Calculated properties

Q: What does DFT (r2SCAN) give for Al6Ir5Fe (No. 65)?
A: The volume of the unit cell is 313.9 Å³ and the number of atoms in the cell is 24.

Task: estimate the DFT (PBEsol) result for Ni3Pd (Fm-3m).
Answer: volume of the unit cell (Z = 4) 185.9 Å³ and volume per atom 11.62 Å³

Q: What does DFT (PBEsol) give for A15 Ta3Ge (No. 223)?
A: The volume of the unit cell (8 atoms) is 134.2 Å³.

Q: What does DFT (r2SCAN) give for NiZrSi2 (No. 63)?
A: The volume of the unit cell is 232.4 Å³ and the number of atoms in the cell is 16.

Q: What does DFT (LDA) give for Zr2Zn (No. 139)?
A: The volume of the unit cell is 113.9 Å³ and the number of atoms in the cell is 6.

Q: What does DFT (r2SCAN) give for BiSnNb6 (No. 200)?
A: The volume of the unit cell (8 atoms) is 151.5 Å³.

Task: estimate the DFT (r2SCAN) result for Rh9MnTi2 (No. 123).
Answer: volume of the unit cell 166.4 Å³, number of atoms in the cell 12 and volume per atom 13.87 Å³

Q: What does MACE-MPA-0+D3(BJ) (machine-learned potential) give for HZO (HfZrO4) (No. 12)?
A: The volume of the unit cell (24 atoms) is 263.7 Å³ and the volume per atom is 10.99 Å³.